First-principles data

La2P4O13 (No. 15), at 300 K by DFT-r2SCAN → 100 × F_cubic/F_harmonic at classical thermal displacements 13
Pt2SeS (No. 115), at 600 K by DFT-r2SCAN → 100 × F_cubic/F_harmonic at classical thermal displacements 19, percentage share of four-phonon interactions in the scattering of heat-conducting phonons 16, tunnelling contribution as a percentage of thermal conductivity 0.00
Ag2CdGeS4 (No. 121), at 300 K by DFT-r2SCAN → 100 × F_cubic/F_harmonic at classical thermal displacements 22, percentage share of four-phonon interactions in the scattering of heat-conducting phonons 35, tunnelling contribution as a percentage of thermal conductivity 22
Mg3V2O8 (No. 166), at 600 K by DFT-r2SCAN → 100 × F_cubic/F_harmonic at classical thermal displacements 21, percentage share of four-phonon interactions in the scattering of heat-conducting phonons 10, tunnelling contribution as a percentage of thermal conductivity 16
Mg2CdZnO4 (I-42m), at 300 K by DFT-r2SCAN → 100 × F_cubic/F_harmonic at classical thermal displacements 20, percentage share of four-phonon interactions in the scattering of heat-conducting phonons 7, tunnelling contribution as a percentage of thermal conductivity 1
La2TeF4 (No. 166), at 300 K by DFT-r2SCAN → 100 × F_cubic/F_harmonic at classical thermal displacements 16, percentage share of four-phonon interactions in the scattering of heat-conducting phonons 8, tunnelling contribution as a percentage of thermal conductivity 10
K2Co(H2P2O7)2·2H2O (No. 2), at 300 K by r2SCAN+U → 100 × F_cubic/F_harmonic at classical thermal displacements 16
Sr3Ga3Ge2NbO14 (No. 150), at 300 K by DFT-r2SCAN → 100 × F_cubic/F_harmonic at classical thermal displacements 16, percentage share of four-phonon interactions in the scattering of heat-conducting phonons 17, tunnelling contribution as a percentage of thermal conductivity 29
NiMnCr2O6 (R3), at 600 K by r2SCAN+U → 100 × F_cubic/F_harmonic at classical thermal displacements 18, percentage share of four-phonon interactions in the scattering of heat-conducting phonons 5, tunnelling contribution as a percentage of thermal conductivity 3
Zn2Ni3O8 (No. 12), at 300 K by r2SCAN+U → 100 × F_cubic/F_harmonic at classical thermal displacements 13, percentage share of four-phonon interactions in the scattering of heat-conducting phonons 6, tunnelling contribution as a percentage of thermal conductivity 2
SrCaZnSbAs (Cmc21), at 300 K by r2SCAN+rVV10 → 100 × F_cubic/F_harmonic at classical thermal displacements 19, percentage share of four-phonon interactions in the scattering of heat-conducting phonons 7, tunnelling contribution as a percentage of thermal conductivity 7
HoAsS (No. 62), at 300 K by DFT-r2SCAN → 100 × F_cubic/F_harmonic at classical thermal displacements 16, percentage share of four-phonon interactions in the scattering of heat-conducting phonons 9, tunnelling contribution as a percentage of thermal conductivity 1